tetragonal Nb2VO6 (P42/mnm), In atom occupying a vanadium lattice site, 1 of 4 replaced by PBEsol (remark: not the ground state) -> electronic density of states near the Fermi level (within about 0.4 eV) 0.419 states/eV per atom, DOS spin polarization near EF 24.60 %, net magnetic moment of the simulation cell (spin only) 7.737 Bohr magnetons, largest atomic spin magnetic moment 1.540 Bohr magnetons
orthorhombic ScCuB (Cmcm) by MS-B86bl -> electronic density of states near the Fermi level (within about 0.4 eV) 0.357 states/eV per atom
trigonal NbSn3S7Se (P3m1), As atom occupying a Se lattice site, 1 of 4 replaced by vdW-DF-cx -> electronic density of states near the Fermi level (within about 0.4 eV) 0.193 states/eV per atom
orthorhombic Ba2CaZn (Cmm2) by r²SCAN+SOC -> electronic density of states near the Fermi level (within about 0.4 eV) 1.117 states/eV per atom
trigonal HfTiSe2Te2 (P3m1), As atom occupying a Te lattice site (site 1 of 4), 1 of 12 replaced by r²SCAN+D3(BJ)-ATM -> electronic density of states near the Fermi level (within about 0.4 eV) 0.315 states/eV per atom
orthorhombic Ta2Ni5Pd5 (Pmmm) by r²SCAN -> electronic density of states near the Fermi level (within about 0.4 eV) 0.744 states/eV per atom
TiNbPd4Al2 (P-6m2), 1 + 1 superlattice by optB88-vdW -> electronic density of states near the Fermi level (within about 0.4 eV) 0.661 states/eV per atom
orthorhombic Sc6Ru3Ir2 (Immm) by LDA -> electronic density of states near the Fermi level (within about 0.4 eV) 0.586 states/eV per atom
Sn7Ge4Si (P3m1) by HSE06 -> electronic density of states near the Fermi level (within about 0.4 eV) 0.064 states/eV per atom
Zr2AlFe7Au2 (Cmm2), close pair by PBEsol -> electronic density of states near the Fermi level (within about 0.4 eV) 0.870 states/eV per atom, DOS spin polarization near EF -26.12 %, net magnetic moment of the simulation cell (spin only) 24.02 Bohr magnetons, largest atomic spin magnetic moment 2.000 Bohr magnetons, E_int of the pair (< 0 for attraction) 0.256 eV
rhombohedral TaWS2Se2 (R3m) by HSE06 -> electronic density of states near the Fermi level (within about 0.4 eV) 0.302 states/eV per atom
orthorhombic WMo3CrC5 (Amm2), Cu atom occupying a Cr lattice site, 1 of 5 replaced by vdW-DF-C09 -> electronic density of states near the Fermi level (within about 0.4 eV) 0.294 states/eV per atom
cubic MgIr2In (Fm-3m), neutral In vacancy, 32-atom supercell by HSE06 -> electronic density of states near the Fermi level (within about 0.4 eV) 0.322 states/eV per atom
hexagonal BaAu3Ga2 (P6/mmm) by PBEsol -> electronic density of states near the Fermi level (within about 0.4 eV) 0.433 states/eV per atom
Y3PSbAs (C2/m) by LDA -> electronic density of states near the Fermi level (within about 0.4 eV) 0.159 states/eV per atom
orthorhombic TaW2SiGe (Pmc21), cell parameters taken from TaNb2SiGe by PBEsol -> electronic density of states near the Fermi level (within about 0.4 eV) 0.649 states/eV per atom